Calculated properties

B4P3N (Imm2) / RPA@r²SCAN (remark: doubtful: the cell and its end members may not have kept one structure) / energy relative to the composition-weighted average of BN and BP in their Fmm2 forms 186.4 meV atom⁻¹